DFT results

GdZr6NbO16 (P1, triclinic) by DFT-r2SCAN → unit cell volume 290.4 Å³, number of atoms in the cell 24
SiSSe (P2_1/c, monoclinic) by rev-vdW-DF2 → unit cell volume 297.6 Å³, number of atoms in the cell 12
GeSi4 (R-3m, rhombohedral) by DFT-PBE → cell volume (hexagonal axes) 631.1 Å³, number of formula units Z 6, volume per atom 21.04 Å³
Sc2Ta4Zn3C3 (C2/c, monoclinic) by DFT-r2SCAN → unit-cell volume 714.7 Å³, number of atoms in the cell 48
TiCoCuAl (Pmm2, orthorhombic) by DFT (LDA) → volume of the conventional unit cell 49.49 Å³, number of formula units Z 1
Si2NCl5 (P-1, triclinic) by r²SCAN+D4 → unit-cell volume (16 atoms) 411.0 Å³
ThRh2B2 (I4/mmm, tetragonal) by DFT-r2SCAN → cell volume 146.2 Å³, number of formula units Z 2
B33 CuZr by DFT-PBE → unit-cell volume 141.1 Å³, number of formula units Z 4
Na2CuPS4 (I-4, tetragonal) by PET-OMAD-S (machine-learned potential) → cell volume 326.7 Å³, number of formula units Z 2
Pb2BiInS5 (Cmc2_1, orthorhombic) by DFT-PBEsol → unit-cell volume 861.7 Å³, number of atoms in the cell 36, volume per atom 23.94 Å³
Zr2VN3 (P-3m1, trigonal) by DFT-PBEsol (remark: doubtful) → unit cell volume (Z = 1) 64.00 Å³
V2Co2PtNi3 (I4mm, tetragonal) by MACE-MPA-0 (machine-learned potential) → unit-cell volume (16 atoms) 193.4 Å³
rock-salt ZnTe (Fm-3m) by DFT-PBEsol → cell volume V 181.2 Å³, number of formula units Z 4
Ti2Si5C5Sn2 (R3m, rhombohedral) by DFT-r2SCAN → unit-cell volume (hexagonal axes, 42 atoms) 609.4 Å³
CuGa3P2Te2 (P-4m2, tetragonal) by DFT-PBEsol → cell volume V (8 atoms) 185.9 Å³
A15 Mo3Ga by PET-OMAD-S (machine-learned potential) → conventional cell volume (Z = 2) 118.4 Å³
LiAu2CuSe2 (P-6m2) by DFT-PBEsol → unit cell volume (6 atoms) 98.17 Å³
Fe5Co2Ni (Cmm2, orthorhombic) by PET-OMat-S (machine-learned potential) → volume of the conventional unit cell 182.3 Å³, number of formula units Z 2
ScPd4Au5 (P-1, triclinic) by DFT-PBEsol → unit cell volume (10 atoms) 160.8 Å³
Bi2Ge3O9 (P6_3/m, hexagonal) by HSE06+D3 → unit cell volume 410.5 Å³, number of atoms in the cell 28
Ta3Al4 (I4/mmm, tetragonal) by DFT-PBEsol → unit cell volume (14 atoms) 233.4 Å³
LiErHg2 (Fm-3m) by DFT-r2SCAN → volume of the unit cell (16 atoms) 340.5 Å³
w-aluminium nitride by DFT-HSE06 → unit cell volume 41.48 Å³, number of formula units Z 2, volume per atom 10.37 Å³
NaBr2 (I4/mmm) by r²SCAN+rVV10 → volume of the conventional unit cell 171.6 Å³, number of atoms in the cell 6, volume per atom 28.60 Å³
MoNi2 (I4/mmm) by DFT-PBEsol → volume of the unit cell 71.73 Å³, number of atoms in the cell 6, volume per atom 11.95 Å³
SrRh4B4 (P42/n) by DFT-r2SCAN → volume of the unit cell 229.0 Å³, number of atoms in the cell 18
GeSSe (P6_3mc, hexagonal) by PBE+D3(BJ) → unit cell volume 124.9 Å³, number of atoms in the cell 6, volume per atom 20.81 Å³
Mg2HgO3 (P2/m, monoclinic) by DFT-PBEsol → unit cell volume (12 atoms) 135.6 Å³
NaZnFeF6 (P-31c, trigonal) by r²SCAN+U → cell volume (18 atoms) 210.6 Å³
Cs2NaAcCl6 (Fm-3m) by DFT-HSE06 → cell volume (Z = 4) 1424 Å³
MnNiGaSn (F-43m, cubic) by PET-OMat-S (machine-learned potential) → unit cell volume (Z = 4) 258.8 Å³, volume per atom 16.17 Å³
Sc5As4S (I4/mmm, tetragonal) by DFT-r2SCAN → volume of the conventional unit cell (20 atoms) 399.4 Å³